crystal	space group	functional	result
In$_{2}$B$_{2}$N$_{2}$SbAs	Cm	GGA-PBEsol	unit cell volume (16 atoms) 254.4 Å³; volume per atom 15.90 Å³
MnCoGe$_{4}$	I4/m	r²SCAN	unit cell volume (Z = 4) 362.9 Å³
ordered PdIn$_{0.5}$Al$_{0.5}$	P6$_{3}$/mmc	r²SCAN	unit cell volume (8 atoms) 134.8 Å³; volume per atom 16.85 Å³
Eu7Co4InGa12	P4/m	PBE+U	unit cell volume 528.2 Å³; number of atoms in the cell 24
MoWSe$_{4}$	P$\bar{6}$m2	r2SCAN+rVV10+SOC	unit cell volume 123.9 Å³; number of formula units Z 1
LiY	Cmmm	r²SCAN	unit cell volume (4 atoms) 104.8 Å³
Al$_{5}$N$_{3}$As$_{2}$	I4/mmm	GGA-PBEsol	unit cell volume 260.0 Å³; number of formula units Z 2; volume per atom 13.00 Å³
AlIn$_{2}$Ga$_{3}$N$_{6}$	C2/m	PET-OMat-S (machine-learned potential)	unit cell volume 257.0 Å³; number of atoms in the cell 24; volume per atom 10.71 Å³